Computed values

r2SCAN predicts that Li2BaNb2O7 in C2/m has an electron effective mass for density of states calculations of 1.4 m_e, an electron effective density of states (Nc) at 300 K of 4e+19 per cm³, an energy offset of the second conduction band from the first of 0.05 eV, a hole effective mass of 3.0 m_e, a density-of-states mass md* for holes of 4.2 m_e and a valence band effective density of states Nv at 300 K of 2.1e+20 per cm³.
r²SCAN+U gives SrZnNi(PO4)2 in P-1 an electron effective mass for density of states calculations of 22 m_e, an electron effective density of states (Nc) at 300 K of 2.6e+21 per cm³, an energy separation to the next conduction band of the same spin of 0.07 eV, a hole effective mass of 13 m_e, a density-of-states mass md* for holes of 11 m_e and a valence band effective density of states Nv at 300 K of 8.8e+20 per cm³.
r²SCAN+rVV10 gives ZnIn2SnAs4 in I-42m an electron effective mass for density of states calculations of 0.021 m_e, an electron effective density of states (Nc) at 300 K of 7.5e+16 per cm³, an energy offset of the second conduction band from the first of 1.30 eV, a hole effective mass of 0.39 m_e, a density-of-states mass md* for holes of 1.0 m_e and a valence band effective density of states Nv at 300 K of 2.5e+19 per cm³.
r2SCAN gives RbNaAuH3 in P63/mmc an electron effective mass for density of states calculations of 0.92 m_e, an electron effective density of states (Nc) at 300 K of 2.2e+19 per cm³, an energy offset of the second conduction band from the first of 0.14 eV, a hole effective mass of 0.99 m_e, a density-of-states mass md* for holes of 2.5 m_e and a valence band effective density of states Nv at 300 K of 1e+20 per cm³.